La$_{2}$O$_{6}$RuZn in P2$_{1}$/m | r2SCAN | magnetic moment: 0.0 μB per atom